- orthorhombic TiGaSi (Cmcm, #63): PBEsol+DMFT γ 4.197 mJ/(mol K²)